Simulation summary

Compound, Symmetry, Theory, Result
Ga4Zn2Ca, I4/mmm, PBEsol, conventional cell volume 252.3 Å³; number of formula units Z 2
Ag8YCs, C2/m, PBE, volume of the unit cell (Z = 2) 563.5 Å³; volume per atom 28.18 Å³